Simulation summary

r2SCAN meta-GGA predicts that tetragonal Ge1 Si1 Ti1 V2 [I4/mmm] has a unit cell volume of 280.0 Å³ and a number of formula units Z of 4.
HSE06 hybrid DFT predicts that monoclinic Cd1 Cu2 Pb1 S3 Te1 [Cm] has a cell volume (Z = 2) of 387.3 Å³.
DFT (PBEsol) gives monoclinic Hg1 Pb2 Sn1 Te4 [P2/m] a conventional cell volume of 247.9 Å³ and a number of atoms in the cell of 8.
r2SCAN meta-GGA predicts that ZrO2 [P42/nmc] has a unit-cell volume (6 atoms) of 67.81 Å³.
SevenNet-0 (machine-learned potential) predicts that triclinic Au1 Ca1 Cu1 Sn2 [P-1] has a unit cell volume (Z = 4) of 465.5 Å³.
r2SCAN meta-GGA predicts that trigonal C3 N3 V2 W4 [P3m1] has a cell volume V (Z = 1) of 118.3 Å³ and a volume per atom of 9.859 Å³.
DFT (PBEsol) gives trigonal Al3 As2 In3 Sb4 [P3m1] a conventional cell volume of 356.3 Å³, a number of atoms in the cell of 12 and a volume per atom of 29.69 Å³.
HSE06 hybrid DFT gives orthorhombic Bi1 La2 Te1 [Cmme] a cell volume (32 atoms) of 1122 Å³.